Simulation summary

## trigonal Y2Pd4InAl in P-3m1
r²SCAN results
electrons per atom (filled shells, In 5p): 2.2
band centre from the Fermi level (filled shells, In 5p): -2.88 eV
electrons per atom (filled shells, Al 3p): 2.1
band centre from the Fermi level (filled shells, Al 3p): -2.83 eV

## trigonal NiMnSe2 in P-3m1
r²SCAN results
field gradient Vzz (Ni): 0.78 ×10²¹ V/m²
field gradient's asymmetry (Ni): 0.00
quadrupole coupling size (Ni): 3.06 MHz
highest NQR line (Ni): 1.53 MHz
field gradient Vzz (Mn): -1.09 ×10²¹ V/m²
field gradient's asymmetry (Mn): 0.00